crystal  symmetry  system  functional  remark  result
Ca2RuO4  #61  (001) surface, O-terminated, with Ca beneath  r²SCAN  -  mean tensile surface stress (τ_11 + τ_22)/2 0.7 N/m
C4H3O2N2I  #4  -  r2SCAN+rVV10  -  number of 2p electrons per carbon atom in filled states 2.1; centroid of the occupied C 2p PDOS (E_VBM = 0) -5.87 eV; number of 1s electrons per hydrogen atom in filled states 0.5; centroid of the occupied H 1s PDOS (E_VBM = 0) -7.41 eV; number of 2p electrons per oxygen atom in filled states 4.7; centroid of the occupied O 2p PDOS (E_VBM = 0) -3.43 eV
scandium monosilicide (001) [Cmcm]/Ca3BN3 (110) [P4/mmm]  -  -  r2SCAN+rVV10  -  smallest cross-interface atomic separation 1.84 angstrom; interface dipole potential step ΔV 2.26 eV
BaTi2O5  #62  Fe_Ti, Wyckoff position 4c at (0.27, 0.25, 0.9), growth conditions giving the defect its lowest formation energy  r2SCAN with HSE06 band edges  -  formation energy in the 0 charge state with the Fermi level at the valence band maximum 0.95 eV; formation energy in the -1 charge state with the Fermi level at the valence band maximum 3.19 eV; formation energy in the -2 charge state with the Fermi level at the valence band maximum 7.24 eV
TaRh  #65  -  PBEsol+SOC  -  Fermi velocity averaged over the Fermi surface 4.210 10⁵ m/s
Ca2AlRhO6  #12  -  HSE06  -  calculated electronic band gap 0.5 eV
gold (111) [Fm-3m]/lanthanum indate (110) [Pnma]  -  -  r2SCAN+rVV10  this method failed a lab check: work of separation  W_sep 0.830 J/m²
Ca2MnO4  I41/acd  -  r2SCAN+U  -  energy separation to the next valence band of the same spin 0.00 eV
CaCe2O4  #227  -  r²SCAN  -  largest local magnetic moment (spin contribution) 0.961 μ_B
YNiPtB2C  #67  1:1 superlattice  LDA  -  DOS within ~0.4 eV of E_F 0.379 states/eV per atom
V2Pd2C  #166  neutral v_Pd, 35-atom simulation cell  r²SCAN  -  average displacement of first-nearest-neighbor atoms away from the defect site -0.009 angstrom; maximum host-atom displacement 0.049 angstrom
BaS3  #18  (111) surface, S-terminated, with BaS beneath, from the bulk band edges  r2SCAN+rVV10  -  surface ionization potential 4.6 eV
Pd8GaAs2  #71  -  r²SCAN  -  lightness in the CIE L*a*b* color space 81; colour parameter a* -2; b* 5; chroma (C*_ab) 6
lead (100) [Fm-3m]/strontium carbonate (101) [Pnma]  -  -  r2SCAN+rVV10  this method failed a lab check: work of separation  W_sep 0.283 J/m²
Na2U2ZrS6  C2/m  -  r²SCAN  -  calculated SOC-corrected band gap 0.00 eV
SnMo4S3Se7  P3m1  -  r²SCAN  -  DOS within ~0.4 eV of E_F 0.505 states/eV per atom
ErW(CN)8·4H2O  #129  -  r2SCAN+rVV10  -  number of 5d electrons per erbium atom in filled states 1.2; centroid of the occupied Er 5d PDOS (E_VBM = 0) -4.15 eV; number of 5d electrons per tungsten atom in filled states 4.4; centroid of the occupied W 5d PDOS (E_VBM = 0) -4.50 eV; number of 2p electrons per carbon atom in filled states 2.5; centroid of the occupied C 2p PDOS (E_VBM = 0) -3.54 eV
LaAgOSe  #129  -  r²SCAN  -  strongest IR peak position 288 cm^-1; highest infrared intensity among the vibrational modes 1449 km/mol; total IR intensity 2732 km/mol; highest LO frequency of the IR-active modes 524 cm^-1
Fm-3m CsF(110) on P-3m1 ZrSe2(0001)  -  -  r2SCAN+rVV10  -  W_sep 0.200 J/m²; smallest cross-interface atomic separation 3.40 angstrom; interface dipole potential step ΔV -0.425 eV
zinc-blende GaSb  F-43m  Be on Ga's site next to Ga on Sb's site  HSE06  -  spin magnetic moment in the -1 charge state 0 μ_B; spin magnetic moment in the -3 charge state 0 μ_B
Cs4IrO6  #167  -  r²SCAN  -  magnetic moment on the iridium atom 0.36 μ_B
SrSiF  #166  -  r²SCAN  -  E_above_hull 42 meV/atom; energy of cohesion 4.74 eV per atom; D_calc 3.71 g/cm^3
Hf4GeSb7  #6  -  r²SCAN  -  number of 5d electrons per hafnium atom in filled states 3.2; occupied Hf 5d band center relative to the Fermi level -2.63 eV; number of 4s electrons per germanium atom in filled states 1.5; occupied Ge 4s band center relative to the Fermi level -8.41 eV; number of 4p electrons per germanium atom in filled states 2.8; occupied Ge 4p band center relative to the Fermi level -3.40 eV
monteponite (CdO)  -  -  Boltzmann equation in r2SCAN  without scattering by electrons  anisotropy factor κ_lat(max)/κ_lat(min) at T = 300 K from the BTE with the r2SCAN meta-GGA 1.00; lattice thermal conductivity along the least conductive direction at 300 K (BTE, r2SCAN) 11.67 W/mK; directionally averaged lattice thermal conductivity κ_L at 300 K from the r2SCAN phonon BTE 11.67 W/mK
PtPd2Cu  P4/mmm  -  LDA  without LO-TO splitting  highest phonon wavenumber at q = 0 (without LO–TO splitting) 249 cm^-1
Ba3YSb3  C2/c  Ca substituting for Ba (4-fold site), 1 in 12  MS0  doubtful: it includes the strain energy of another functional's geometry  substitution energy 0.4 eV
NiAs-type TiSe  #194  -2% biaxial strain parallel to (11-20)  LDA  without LO-TO splitting  highest phonon wavenumber at q = 0 (without LO–TO splitting) 303 cm^-1
AgCdInPo3  #8  -  HSE06  -  calculated electronic band gap 0.0 eV
beta-ZnMoO4  -  (010) surface, terminated by 2 O, with Zn beneath, from the bulk band edges  r²SCAN  -  surface ionization potential 7.3 eV
RbLiZnPo2  #119  -  r2SCAN+rVV10  -  electron effective mass m_n* (density of states) 0.12 m_0; conduction band effective density of states N_c at 300 K 9.8e+17 cm^-3; energy separation to the next conduction band 1.58 eV; hole effective mass m_h* 0.76 m_0; density-of-states mass m_d* for holes 4.9 m_0; N_V (300 K) 2.7e+20 cm^-3
MnPtTeO6  P-31c  at 300 K  r2SCAN+U  -  frequency at 50% cumulative lattice thermal conductivity 71 cm^-1; frequency at 90% cumulative lattice thermal conductivity 145 cm^-1
BiIn3S4  Cc  Bi on In's site, site 4a at 0.03 0.39 0.78  r2SCAN+rVV10 with HSE06 band edges  further charges may be stable; From another starting structure this defect rearranged the whole cell, so a lower form exists, its energies are upper limits, and its levels may be wrong  PL FWHM (300 K, hole capture, initial charge 0) 0.32 eV